crystal, symmetry, theory, refractive index at a wavelength of 193 nm, extinction coefficient at 193 nm
WNbS4, "P2/m, #10", v2-sregTM, 2.175, 2.303